Simulation summary

LuCuO₂ (P6₃/mmc, #194), biaxially strained by -1% in the (10-10) plane / r2SCAN+D3(BJ)-ATM / frequency of the lowest Γ-point optical mode (negative values denote imaginary frequencies) 23.44 cm^-1 / direction-averaged optical dielectric constant 4.848 / direction-averaged n(0) 2.202